Calculated properties

formula & symmetry & method & result \\
\hline
LaGa₂Al₆ & P4/mmm & r2SCAN & Ga 4p electron count per atom (filled states) 2.2; occupied Ga 4p band center relative to the Fermi level -3.18 eV; Al 3p electron count per atom (filled states) 2.0; occupied Al 3p band center relative to the Fermi level -4.16 eV \\
Sr₃Ti₂VO₈ & P3̄m1 & r2SCAN+U & Ti 3d electron count per atom (filled states) 2.1; occupied Ti 3d band center relative to the valence band maximum -5.33 eV; V 3d electron count per atom (filled states) 3.5; occupied V 3d band center relative to the valence band maximum -1.41 eV; O 2p electron count per atom (filled states) 5.1; occupied O 2p band center relative to the valence band maximum -4.76 eV \\
AgNiTe₄ & P2/m & r2SCAN+rVV10 & Ag 4d electron count per atom (filled states) 9.8; occupied Ag 4d band center relative to the Fermi level -4.99 eV; Ni 3d electron count per atom (filled states) 8.8; occupied Ni 3d band center relative to the Fermi level -2.42 eV; Te 5s electron count per atom (filled states) 1.9; occupied Te 5s band center relative to the Fermi level -11.62 eV \\
iron(III) tantalate & P2/c & r2SCAN+U & Fe 3d electron count per atom (filled states) 5.6; occupied Fe 3d band center relative to the valence band maximum -5.76 eV; Ta 5d electron count per atom (filled states) 2.3; occupied Ta 5d band center relative to the valence band maximum -3.83 eV; O 2p electron count per atom (filled states) 5.0; occupied O 2p band center relative to the valence band maximum -2.63 eV \\
Mn₆Ni₁₆Si₇ & Fm3̄m & r2SCAN & Mn 3d electron count per atom (filled states) 5.5; occupied Mn 3d band center relative to the Fermi level -3.11 eV; Ni 3d electron count per atom (filled states) 8.9; occupied Ni 3d band center relative to the Fermi level -2.31 eV; Si 3p electron count per atom (filled states) 3.3; occupied Si 3p band center relative to the Fermi level -4.65 eV \\
ScPtGa₅ & P4/mmm & r2SCAN & Sc 3d electron count per atom (filled states) 2.1; occupied Sc 3d band center relative to the Fermi level -2.62 eV; Pt 5d electron count per atom (filled states) 8.9; occupied Pt 5d band center relative to the Fermi level -4.79 eV; Ga 4s electron count per atom (filled states) 1.1; occupied Ga 4s band center relative to the Fermi level -6.95 eV \\
La₆Pd₅Pt & Immm & r2SCAN & La 5d electron count per atom (filled states) 2.1; occupied La 5d band center relative to the Fermi level -2.46 eV; La 4f electron count per atom (filled states) 0.2; occupied La 4f band center relative to the Fermi level -2.30 eV; Pd 4d electron count per atom (filled states) 9.2; occupied Pd 4d band center relative to the Fermi level -3.28 eV \\
calcium ferrite-type NaTi₂O₄ & - & r2SCAN+U & Ti 3d electron count per atom (filled states) 2.0; occupied Ti 3d band center relative to the Fermi level -5.15 eV; O 2p electron count per atom (filled states) 5.0; occupied O 2p band center relative to the Fermi level -5.40 eV \\
ScMgSn & P6₃/mmc & r2SCAN & Sc 3d electron count per atom (filled states) 2.0; occupied Sc 3d band center relative to the Fermi level -1.74 eV; Sn 5s electron count per atom (filled states) 1.5; occupied Sn 5s band center relative to the Fermi level -8.25 eV; Sn 5p electron count per atom (filled states) 3.8; occupied Sn 5p band center relative to the Fermi level -3.04 eV \\
Ba₂Sr₆Cu₅Co₃O₂₄ & P2 & r2SCAN+U & O 2p electron count per atom (filled states) 5.0; occupied O 2p band center relative to the Fermi level -2.26 eV \\
Cs₂Gd₂Bi₂S & I4/mmm & r2SCAN+rVV10 & Cs 5p electron count per atom (filled states) 6.0; occupied Cs 5p band center relative to the Fermi level -9.74 eV; Gd 5d electron count per atom (filled states) 1.9; Gd 4f electron count per atom (filled states) 7.1; occupied Gd 4f band center relative to the Fermi level -5.77 eV; Bi 6s electron count per atom (filled states) 1.7 \\
EuNp(PO4)2 & P-1 & r2SCAN+U & Np 5f electron count per atom (filled states) 3.9; occupied Np 5f band center relative to the Fermi level -1.04 eV; P 3p electron count per atom (filled states) 1.0; occupied P 3p band center relative to the Fermi level -7.10 eV; O 2p electron count per atom (filled states) 4.9; occupied O 2p band center relative to the Fermi level -4.75 eV \\
Gd(SeO₄)Cl & C2/m & r2SCAN & Cl 3p electron count per atom (filled states) 5.5; occupied Cl 3p band center relative to the valence band maximum -1.11 eV; O 2p electron count per atom (filled states) 4.8; occupied O 2p band center relative to the valence band maximum -3.36 eV \\
BaY3Ru & P63/mmc & r2SCAN & Ba 5p electron count per atom (filled states) 5.9; occupied Ba 5p band center relative to the Fermi level -14.06 eV; Y 4d electron count per atom (filled states) 2.0; occupied Y 4d band center relative to the Fermi level -1.41 eV; Ru 4d electron count per atom (filled states) 7.5; occupied Ru 4d band center relative to the Fermi level -2.26 eV \\
Zr6C2ON3 & C2/m & r2SCAN & Zr 4d electron count per atom (filled states) 2.6; occupied Zr 4d band center relative to the Fermi level -4.06 eV; C 2p electron count per atom (filled states) 3.3; occupied C 2p band center relative to the Fermi level -3.73 eV; O 2p electron count per atom (filled states) 5.0; occupied O 2p band center relative to the Fermi level -6.58 eV \\
bismuth chromite & R3c & r2SCAN+U & Bi 6s electron count per atom (filled states) 1.8; occupied Bi 6s band center relative to the valence band maximum -8.83 eV; Bi 6p electron count per atom (filled states) 1.3; occupied Bi 6p band center relative to the valence band maximum -4.23 eV; Cr 3d electron count per atom (filled states) 4.1; occupied Cr 3d band center relative to the valence band maximum -2.36 eV \\
SrPbBr₂F₂ & P4mm & r2SCAN & Pb 6s electron count per atom (filled states) 1.9; occupied Pb 6s band center relative to the valence band maximum -5.69 eV; Pb 6p electron count per atom (filled states) 0.9; occupied Pb 6p band center relative to the valence band maximum -2.91 eV; Br 4p electron count per atom (filled states) 5.6; occupied Br 4p band center relative to the valence band maximum -1.01 eV \\
In2CrF4 & P2/m & r2SCAN+U+rVV10 & In 5s electron count per atom (filled states) 1.2; occupied In 5s band center relative to the Fermi level -4.86 eV; In 5p electron count per atom (filled states) 1.1; occupied In 5p band center relative to the Fermi level -4.54 eV; Cr 3d electron count per atom (filled states) 4.3; occupied Cr 3d band center relative to the Fermi level -2.59 eV \\
NaCaMn₂(HPO₄)₂(PO₄) & C2/c & r2SCAN+U & Mn 3d electron count per atom (filled states) 5.2; occupied Mn 3d band center relative to the valence band maximum -2.08 eV; H 1s electron count per atom (filled states) 0.4; occupied H 1s band center relative to the valence band maximum -9.26 eV; P 3p electron count per atom (filled states) 1.1; occupied P 3p band center relative to the valence band maximum -6.36 eV \\
C4H10CdCl4F6N2 & C2/c & r2SCAN+rVV10 & C 2p electron count per atom (filled states) 2.1; occupied C 2p band center relative to the valence band maximum -6.40 eV; Cl 3p electron count per atom (filled states) 5.7; occupied Cl 3p band center relative to the valence band maximum -1.03 eV; F 2p electron count per atom (filled states) 5.3; occupied F 2p band center relative to the valence band maximum -5.50 eV \\
Ti₂Mn₂RhIrAl₂ & P4̄m2 & r2SCAN & Ir 5d electron count per atom (filled states) 8.0; occupied Ir 5d band center relative to the Fermi level -4.05 eV; Al 3p electron count per atom (filled states) 2.5; occupied Al 3p band center relative to the Fermi level -3.71 eV \\
Sc₂Pt₂In & P4/mbm & r2SCAN & In 5p electron count per atom (filled states) 2.4; occupied In 5p band center relative to the Fermi level -2.84 eV \\
CaPd4P3 & P4/mmm & r2SCAN & Pd 4d electron count per atom (filled states) 9.2; occupied Pd 4d band center relative to the Fermi level -3.66 eV; P 3p electron count per atom (filled states) 3.7; occupied P 3p band center relative to the Fermi level -4.82 eV \\
YbLuRh4 & F-43m & r2SCAN & Lu 4f electron count per atom (filled states) 14; occupied Lu 4f band center relative to the Fermi level -4.78 eV; Rh 4d electron count per atom (filled states) 8.2; occupied Rh 4d band center relative to the Fermi level -2.53 eV \\